formula	method	remark	ideal work of separation [J/m^2]	effective work of adhesion min(W_sep, 2γ_metal) [J/m^2]	angle of contact [deg]
Ni(001) on Y2SiO5(−111) (X2 oxyorthosilicate structure)	r2SCAN+rVV10	this method failed a lab check: a work of adhesion's change between two substrates	1.43	1.43	121